Simulation summary

| Compound | Symmetry | Method | Result |
|---|---|---|---|
| La2CdAs2P2 | P2_1, #4 | r2SCAN | volume of the unit cell (Z = 2) 350.6 Å³; volume per atom 25.04 Å³ |
| Ta2WCN2 | Amm2 | MACE-MPA-0 (machine-learned potential) | volume of the unit cell (Z = 2) 128.2 Å³ |
| AuSb2 | Pnnm, #58 | r2SCAN+rVV10 | volume of the unit cell (6 atoms) 156.8 Å³ |
| CsCeSiSe4 | P2_12_12_1, #19 | r2SCAN+rVV10 | volume of the unit cell 865.8 Å³; number of formula units Z 4; volume per atom 30.92 Å³ |
| Pb5ZrTi4O15 | Cmm2, #35 | r2SCAN+U | volume of the unit cell 669.0 Å³; number of atoms in the cell 50; volume per atom 13.38 Å³ |
| ilmenite-type ZnGeO3 | R-3, #148 | SevenNet-0 (machine-learned potential) | volume of the unit cell (hexagonal axes) 310.5 Å³; number of atoms in the cell 30 |
| rock-salt RbBr | - | WC | volume of the unit cell 323.8 Å³; number of formula units Z 4 |
| A15 Zr3Au | - | r2SCAN+D3 | volume of the unit cell 164.3 Å³; number of atoms in the cell 8 |